Simulation summary

| Crystal | Symmetry | Case | Theory | Remark | Result |
|---|---|---|---|---|---|
| RbZn2I5 | C2, no. 5 | - | HSE06 | - | formation energy per atom -1.05 eV per atom |
| PdTe (palladium monotelluride) | Cmcm, no. 63 | - | PBEsol | - | density of states within about 0.4 eV of the Fermi energy 0.510 states/eV per atom |
| NaSr4F10 | C2/m, no. 12 | - | r2SCAN | - | energy offset to the valence-band maximum of the other spin channel 0.02 eV |
| Sb3OTe3 | P63/m, no. 176 | - | r²SCAN+rVV10 | - | cell volume per atom 30.2 Å3/atom |
| Sn(S0.936O0.064)2 | P-3m1, no. 164 | random alloy | HSE06 | - | calculated band gap E_g 2.44 eV |
| amorphous AlHfO (atomic ratio Al:Hf:O = 25:12.5:62.5) | - | Fe substitutional on Al, arithmetic mean over sites | HSE06 | this method missed its lab check; a learned potential made the glass | E_vert(+1→0) referenced to the valence band maximum 2.51 eV; unrelaxed charge transition level, energy below E_CBM, +1 → 0 in the +1 geometry 3.23 eV; E_vert(0→-1) referenced to the valence band maximum 4.80 eV; unrelaxed charge transition level, energy below E_CBM, 0 → -1 in the 0 geometry 0.93 eV; E_vert(-1→0) referenced to the valence band maximum 2.26 eV; unrelaxed charge transition level, energy below E_CBM, -1 → 0 in the -1 geometry 3.47 eV |
| CuC6H10O4N2·2H2O | P21 | - | HSE06 | - | calculated minimum vertical gap between the valence and conduction bands 3.95 eV |
| In7AlAs5Sb3 | Pm, no. 6 | Si substitutional on As (site 1 of 5), 1 of 10 replaced | MACE-MPA-0+D3(BJ) (machine-learned potential) | - | ΔE_sub 1.03 eV |
| NaAu2Tl | Cmcm, no. 63 | - | r2SCAN | - | cell volume per atom 23.2 Å3/atom |
| BaAg2SiSeS3 | P1, no. 1 | - | r2SCAN | - | cell volume per atom 24.0 Å3/atom |
| ordered Cs0.5K0.5Cl3 | P2/m, no. 10 | - | HSE06 | - | calculated minimum vertical gap between the valence and conduction bands 3.73 eV; calculated E_g^SOC 3.64 eV |
| PbTi(PO4)2 | C2/c, no. 15 | - | r2SCAN | - | C44 63.7 GPa; C55 34.1 GPa; C66 44.0 GPa; C15 6.6 GPa; C25 3.7 GPa; C35 -2.1 GPa |
| Zr2Zn2C | R-3m | - | r2SCAN | - | unscreened Drude plasma energy 3.58 eV; smallest principal Drude plasma energy ħω_p 3.13 eV; lowest plasmon energy 15.76 eV; Q_LSP (−ε′/ε″) at 633 nm 0.19; absorptance averaged over the solar spectrum in the opaque limit 40 %; visible light transmission (VLT) through a 10 nm film 18 % |
| AlHf4N4 | I4/m, no. 87 | P = 8 GPa | HSE06 | - | calculated band gap E_g 0.00 eV |
| CsBaP | P4/nmm | - | HSE06 | - | calculated minimum direct energy gap 1.556 eV |
| K4Au2PBi | Amm2 | +1% uniaxial strain along [100] | HSE06 | - | calculated band gap E_g 1.54 eV |
| Sc2Nb3Ge4 | Pnma, no. 62 | (100) slab, terminated by 2 Sc, with Ge beneath | r2SCAN | - | half the trace of the surface stress tensor (tensile positive) 1.3 N/m |
| ordered Cd0.5Zn0.5O | P21, no. 4 | - | r2SCAN | - | electron effective mass m_n* (density of states) 0.12 m₀; effective conduction band density of states (300 K) 1e+18 cm^-3; E_CB2 − E_CB1 4.63 eV; effective mass of holes 1.7 m₀; DOS effective mass m*_DOS (holes) 4.0 m₀; effective density of states at the valence band edge at 300 K 2e+20 cm^-3 |
| Pb6Se5 | C2/m, no. 12 | - | r²SCAN+rVV10 | - | C11 67.9 GPa; C12 19.2 GPa; C13 36.2 GPa; C22 66.4 GPa; C23 37.4 GPa; C33 56.3 GPa |
| Cu2Co(AsO4)2 | P-1, no. 2 | - | r²SCAN+U | without LO-TO splitting | ω_max(Γ) 858 cm-1 |
| Li2Sc2NpS6 | C2/m, no. 12 | - | r2SCAN | - | size of the spin moment per neptunium atom with spin-orbit interaction included 2.74 μ_B |
| PbSnSeTe | Pmm2 | -1.2% biaxial strain in the (001) plane | r2SCAN | - | elastic strain energy 2.502 meV/atom; mean in-plane stress (negative in compression) -1.084 GPa |
| MoO2 (molybdenum(IV) oxide) | Pnma, no. 62 | (111) slab | r2SCAN | - | surface ionization potential (IP) 5.59 eV |
| AgRuNi2C | P4/mmm | - | MACE-MPA-0 (machine-learned potential) | - | Hill shear modulus 68.21 GPa; Young's modulus (Voigt–Reuss–Hill average) 182.0 GPa; elastic constant C11 270.2 GPa; elastic constant C12 135.7 GPa; elastic constant C13 112.9 GPa; elastic constant C33 394.1 GPa |
| TiTa2Au | P4/nmm | - | r2SCAN | - | rigidity modulus 52 GPa; E 143 GPa |
| Ba2NbO4 | P4/mmm, no. 123 | spin-orbit: if heavy | r2SCAN | - | 300 K resistivity of 8-nm-wide square nanowires from r2SCAN, corrected for spin-orbit interaction where applicable 27.4 μΩ·cm |
| MgSi7C7 | P3m1 | - | HSE06 | - | p-type Fermi surface complexity factor calculated with the HSE06 hybrid functional 4.8; minimum effective mass of holes over all directions at the HSE06 level 0.39 m₀; maximum effective mass of holes over all directions with the HSE06 hybrid functional 4.34 m₀; min[E_VB1(k) − E_VB2(k)] for the top two valence bands near the VBM (HSE06) 0.59 eV; assured hole Fermi surface complexity factor (HSE06) 4.8; assured HSE06 hole DOS effective mass 2.84 m₀ |
| TaVSi | P-62m, no. 189 | - | LDA | doubtful: it includes the strain energy of another functional's geometry | formation energy per atom -0.55 eV per atom |
| HfZrO4 | Pc | F on O's site next to Ga on Hf's site, an ordered alloy | HSE06 | shallow levels aren't counted | most positive stable charge state 1 e |
| Sc3SnO | Pm-3m, no. 221 | - | r2SCAN | - | Raman scattering efficiency S of the strongest mode 0 ×10⁻⁹ per cm per sr; total Raman efficiency S_tot 0 ×10⁻⁹ per cm per sr |
| cobalt aluminide (110)/Hf-ended orthorhombic perovskite-structured strontium hafnate (010) interface | - | - | r²SCAN+rVV10 with HSE06 band edges | - | n-type Schottky barrier height 2.23 eV |
| amorphous Si–Te–S (46 at.% Si, 14 at.% Te and 40 at.% S) | - | - | r²SCAN+rVV10 | a learned potential made the glass | ion-clamped dielectric constant 5.68; static relative permittivity 7.67 |